First-principles data

BaAg2SiSe3S (space group P1) was studied in r2SCAN+rVV10, where its mean electron mass equals 0.24 electron masses.
ZnIn2SnAs4 (space group I-42m) was studied in r2SCAN+rVV10, where its mean electron mass equals 0.03 electron masses.